formula, symmetry, system, observed, theory, remark, result
RbCaPuCl6, P-31c, -, -, r2SCAN+U, -, Ca quadrupolar coupling constant C_Q (absolute value) 0.358 MHz; highest-frequency Ca NQR line 0.075 MHz; electric field gradient (EFG) V_zz at chlorine nuclei -3.32 ×10²¹ V/m²; asymmetry parameter of the electric field gradient at Cl 0.82; Cl quadrupolar coupling constant C_Q (absolute value) 6.56 MHz; highest-frequency Cl NQR line 3.63 MHz
ScBr3, R-3, -, "cohesive energy 3.68 eV per atom (heats of formation), density 3.914 g/cm³", r2SCAN+rVV10, -, energy above hull (E_hull) 0.0 meV atom⁻¹; cohesive energy of the solid 4.12 eV/atom; theoretical density 3.95 g/cm3
Mn2WSi, P4/mmm, -, -, DFT (r2SCAN), "metallic, and in good metals electrons carry most of the heat", K/G 1.79; speed of sound (longitudinal) 6.74 km s⁻¹; transverse sound velocity 3.81 km s⁻¹; average acoustic velocity 4.24 km s⁻¹; Debye temperature 552 K; amorphous limit of the lattice thermal conductivity 1.5 W/(m K)
NaSrBiSe3, P21/m, -, -, r2SCAN+rVV10, -, m_e* (DOS) 0.52 mₑ; conduction band effective density of states N_c at room temperature 9.5e+18 per cm³; energy separation between the two lowest conduction bands 0.24 eV; hole effective mass 1.6 mₑ; valence band DOS mass 2.6 mₑ; effective density of states in the valence band at room temperature 1e+20 per cm³
Mg2ZrRh3, P-3m1, -, -, DFT (r2SCAN), -, average Bader volume of Mg 5.2 Å3; average Bader volume of Zr 12.8 Å3; average Bader volume of Rh 23.6 Å3
Zn2AlAsO6, C2/c, -, -, DFT (r2SCAN), -, electric field gradient (EFG) V_zz at zinc nuclei -2.98 ×10²¹ V/m²; asymmetry parameter of the electric field gradient at Zn 0.41; Zn quadrupolar coupling constant C_Q (absolute value) 8.80 MHz; highest-frequency Zn NQR line 2.56 MHz; electric field gradient (EFG) V_zz at aluminum nuclei 1.87 ×10²¹ V/m²; asymmetry parameter of the electric field gradient at Al 0.03
Ti2Si2O7, C2/m, -, -, r2SCAN+U, -, m_e* (DOS) 7.6 mₑ; conduction band effective density of states N_c at room temperature 5.2e+20 per cm³; separation between the lowest conduction band and the next one of the same spin 0.06 eV; hole effective mass 19 mₑ; valence band DOS mass 22 mₑ; effective density of states in the valence band at room temperature 2.5e+21 per cm³
Na_i at the SiO2/Si(111) interface (abrupt interface model), -, areal density 1.95 × 10¹⁴ cm⁻², -, hybrid DFT (HSE06), a lone dopant may differ; an idealized interface; this method failed its lab check, interface segregation energy E_seg with respect to bulk Si -2.38 eV
orthorhombic ZrMo2O8, -, -, -, DFT (r2SCAN), -, Fröhlich coupling constant α for electrons 3.02; electron polaron binding energy E_p 212 meV; polaron mass for electrons 1.8 mₑ; dimensionless Fröhlich hole–phonon coupling constant 5.62; average LO phonon energy 68 meV
ZnCu3S4, P-43m, -, -, PET-OMAD-S (machine-learned potential), -, transverse elastic wave velocity in the polycrystal 1.855 km s⁻¹; θ_D^el 241.7 K
Ta5NbMo6, Immm, -, -, DFT (r2SCAN), -, elastic constant C11 339 GPa; elastic constant C12 160 GPa; elastic constant C13 216 GPa; elastic constant C22 395 GPa; elastic constant C23 161 GPa; elastic constant C33 339 GPa
PdCu2Zn3, P4/mmm, -, -, DFT (r2SCAN), -, interband contribution to ε_2 at 0.5 eV 44; interband contribution to ε_2 at 0.75 eV 41; interband contribution to ε_2 at 1 eV 25; interband contribution to ε_2 at 1.25 eV 17; interband contribution to ε_2 at 1.5 eV 8.8; interband contribution to ε_2 at 2 eV 4.4
LaAl(BO3)2, R-3, at 300 K, -, DFT (r2SCAN), -, "κ_lat (a axis) 6.3 W/(m K); lattice thermal conductivity along the b axis 6.3 W/(m K); κ_L,c 3.8 W/(m K)"
Co2CuAl4, C2/m, -, -, PBEsol+DMFT, -, calculated energy gap 0.00 eV
cubic In2Ge2O7, -, "Hg-on-In substitution (Hg(In)), 1 of 8 replaced", undoped In2Ge2O7 (C2/m): band gap 4.43 eV, DFT (PBEsol), -, calculated widest band gap in the vicinity of the Fermi level 1.139 eV; calculated electronic gap between occupied and empty levels 0.000 eV
AlBN2, P3m1, at 2.5 gigapascals, -, DD-r2SCANH, -, calculated smallest direct gap 7.375 eV